DFT results

At the r2SCAN level, V2MnNi (Fm-3m) shows a D_calc of 7.22 g/cm^3, a formation energy ΔEcp relative to the most competing phases of 149 meV per atom, a cohesion energy of 4.37 eV atom⁻¹ and a D(EF) of 1.21 per eV per atom.
At the HSE06 level, Nb4Ba4O11 (Cmmm) shows a magnitude of the largest Nb magnetic moment within atomic spheres of 0.35 μ_B.
According to r²SCAN+U, MoP2O7 (C2) has an energy separation to the next valence band of the same spin of 0.27 eV.
At the r²SCAN + SOC level, NbCl5 (P21/c) shows an energy separation of the spin-split valence bands of 0.00 meV, a valence-band spin-splitting constant of 0.00 eV Å, a spin-orbit-induced spin splitting in the conduction band of 0.00 meV and a conduction-band spin-splitting coefficient α of 0.00 eV Å.
At the r2SCAN level, Fr2TiCl6 (Fm-3m) shows a volume of 32.3 Å³ per atom.
At the r2SCAN level, TaPt2 (Cmcm) shows a root-mean-square displacement of Ta along one axis at 0 K of 0.028 Å and a root-mean-square displacement of Pt along one axis at 0 K of 0.031 Å.
At the r2SCAN level, Heusler MnNi2Ge (Fm-3m) shows a shortest Ni–Ge bond length of 2.50 Å and a shortest Ni–Mn bond length of 2.50 Å.
According to r2SCAN, Al5Sr5Ge (P-6m2) has a mean Bader basin volume V_Bader of Sr of 22.2 Å3, a mean Bader basin volume V_Bader of Al of 28.3 Å3 and a mean Bader basin volume V_Bader of Ge of 55.5 Å3.
According to PBEsol, SnGeO3 (Cmcm) (remark: doubtful) has an orientationally averaged effective hole mass (harmonic average) of 0.755 m_0.
According to r²SCAN+U, FeTi2O10P2 (P21/c) has an energy above the convex hull of 0.0 meV per atom and a D_calc of 3.54 g/cm^3.
At the HSE06 level, V6O13 (C2/m) (remark: the magnetic order is undecided) shows a site magnetic moment (max.) of 0.82 μ_B, a magnetic polarization J of 0.22 T and an energy by which FM order is favored over the best competing order of 0.0 meV per magnetic atom.
At the r2SCAN level, the LaIr2/c-BN(001) interface shows an interfacial energy of 3.03 J m-2.
At the r²SCAN shifted to the HSE06 gap level, RhNaF5 (C2/c) shows an index of refraction for c-polarized light (589 nm) of 1.70, a refractive index n along [010] at λ = 589 nm of 1.72 and a n(589 nm) for E ⊥ bc of 1.76.
According to r2SCAN, Mg2Ga5Al (Pbam) has a Ga 4s partial density of states at the Fermi level per eV per Ga atom of 0.11, a Ga 4p partial density of states at the Fermi level per eV per Ga atom of 0.28 and an Al 3p partial density of states at the Fermi level per eV per Al atom of 0.24.
At the r2SCAN level, Bi2Te4O11 (P21/c) shows a B/G ratio of 1.57, a longitudinal speed of sound of 3.29 km/s, a speed of sound (transverse waves) of 1.93 km/s, a mean acoustic wave velocity of 2.14 km/s, a θD of 255 K and a glass limit of κ_lat of 0.64 W/(m·K).
At the r2SCAN level, B2 CdAu (Pm-3m) shows a 5d orbital population per Au atom (occupied states) of 9.8, a DOS-weighted average of E − EF over occupied Au 5d states of -4.72 eV, a 4d orbital population per Cd atom (occupied states) of 10 and a DOS-weighted average of E − EF over occupied Cd 4d states of -9.43 eV.
According to HSE06, PuTlLiCl5 (C2/c) has a theoretical Eg of 3.51 eV.
At the r2SCAN level, YSc2InN (P4/mmm) (+1.5% uniaxial strain along [110], other dimensions held) (remark: without LO-TO splitting) shows a highest optical phonon frequency at Γ of 469 cm-1.
According to r2SCAN, the (100) face of TiCuF6 (P-1) (outermost layer half a layer of Cu, subsurface F) has a surface formation energy of 0.31 J m-2.
At the r2SCAN level, Sr2Ag2TeSeF2 (P4mm) shows a highest lattice vibrational frequency of 352 cm-1, a highest zone-center longitudinal optical phonon frequency of 352 cm-1, a mean vibrational frequency of 135 cm-1, a Debye temperature from the first moment of the phonon density of states of 259 K, a maximum phonon gap width Δω_max of 12 cm-1 and a zero-point vibrational energy of 25.1 meV per atom.
At the LDA level, Ir2C (Pnnm) shows a mean density of states in a window of roughly ±0.2 eV centred on EF of 0.497 states/eV per atom.
At the r2SCAN level, WLuN3 (C2/m) shows an effective mass of electrons of 0.46 m_0.
According to r2SCAN, FeMnV2 (P4/mmm) has a volume of 13.2 Å³ per atom.
According to r2SCAN, the (110) face of Sc7Ag8PrBa16O32 (I4/mmm) has a surface formation energy of 0.83 J m-2.
According to r²SCAN+rVV10, a neutral vacancy on the tin sublattice in SnPb7Te8 (Fm-3m) (at the Sn-rich extreme) has a formation energy before geometry optimization of 1.17 eV and a ΔM_tot of 0.0 μ_B.
At the r2SCAN level, the (011) face of RhNi2S4 (Imma) (outermost layer half a layer of Ni2Rh, subsurface 4 S) shows a vacuum work function of 5.65 eV.
According to r²SCAN with HSE06 band edges, lithium replacing magnesium in ordered Mg0.75Zn0.25O (P4/mmm) (2h site at (0.5, 0.5, 0.25)) (remark: further charges may be stable) has a (0/-1) CTL above the VBM of 0.47 eV and a (0/-1) CTL below the CBM of 4.05 eV.
According to r²SCAN+rVV10 with HSE06 band edges, PdTe(10-10) on orthorhombic BaTiO3(010) (remark: this method failed a lab check: a barrier's change between two metals on one substrate) has an Ec − EF at the interface of 1.93 eV and an EF − Ev at the interface of 1.59 eV.
According to r2SCAN, TaRu2Ge (I4/mmm) has a plasma frequency of 3.19 eV, a vF,rms of 3.76 ×10⁵ m/s, a product of resistivity and mean free path of 19.4 ×10⁻¹⁶ Ω m², an ωp,min of 2.34 eV, a ħω_p (max) of 3.54 eV and a resistivity–mean free path product along the best axis of 15.4 ×10⁻¹⁶ Ω m².
At the r2SCAN level, PbFCl-type YSF shows a pressure coefficient of the highest-frequency mode of 4.3 cm-1/GPa, a −d ln ω_max/d ln V of 1.34, a lowest mode Grüneisen parameter γi, excluding modes below 50 cm-1 of 1.22 and a B of 114 GPa.
According to r2SCAN, Sn2Ga5 (C2/m) has a lightness (L*) of 92, a CIE 1976 a* coordinate of -1, a yellowness (b*) of 0.00 and a C* value in CIELAB color space of 1.
According to r2SCAN, Co8NbZr3 (R3m) has a (ρλ)_max (worst transport axis) of 23.5 ×10⁻¹⁶ Ω m² and a current spin polarization of 20 %.